Calculated properties

## Sn$_{2}$Ni$_{2}$ZrSc (space group R3m)
DFT (r2SCAN) results
net magnetic moment per formula unit: 0.00 μB